1. NaCrHfTe<sub>4</sub> [Cm]: SevenNet-0 (machine-learned potential) unit cell volume (Z = 2) 440.6 Å³, volume per atom 31.47 Å³
2. LiNi<sub>3</sub> [Pm-3m]: r2SCAN meta-GGA unit-cell volume 42.08 Å³, number of formula units Z 1, volume per atom 10.52 Å³
3. C6H18SSi2 [C2/c]: PET-MAD-S 1.6+D3(BJ) (machine-learned potential) unit-cell volume 1051 Å³, number of atoms in the cell 108, volume per atom 9.729 Å³
4. C<sub>20</sub>H<sub>26</sub>N<sub>4</sub>O<sub>6</sub> [P-1]: r2SCAN+rVV10 cell volume V 473.8 Å³, number of atoms in the cell 56
5. LiNbO3-type MgTiO3 [R3c]: r2SCAN meta-GGA volume of the conventional unit cell (hexagonal axes, 30 atoms) 304.8 Å³, volume per atom 10.16 Å³
6. Pt<sub>2</sub>CuAl [P4/mmm]: EAM (force field) (remark: doubtful: it relaxed to a cell whose proportions differ from the given one's by over 8%) cell volume V 55.98 Å³, number of atoms in the cell 4, volume per atom 13.99 Å³
7. AgBi<sub>3</sub>S<sub>6</sub> [P-1]: r2SCAN meta-GGA unit cell volume (10 atoms) 248.0 Å³
8. MnCoGa<sub>8</sub> [Pm-3m]: r2SCAN meta-GGA cell volume (Z = 1) 170.3 Å³
9. double perovskite barium indium niobate: r2SCAN meta-GGA volume of the unit cell (Z = 4) 573.2 Å³
10. Cu2Sb-type MnGeAl [P4/nmm]: r2SCAN meta-GGA unit-cell volume (Z = 2) 86.46 Å³
11. Ba<sub>2</sub>TaNbO<sub>6</sub> [Fm-3m]: DFT-LDA unit cell volume 527.2 Å³, number of atoms in the cell 40, volume per atom 13.18 Å³
12. Y3NbO7 [Cmmm]: WC cell volume V 292.1 Å³, number of formula units Z 2